Calculated properties

HSE run on tetragonal BaCN2 finished: cell volume per atom = 16 Å³ per atom
r2SCAN+rVV10 run on RuIrTeO6 [P21/c] finished: cell volume per atom = 11 Å³ per atom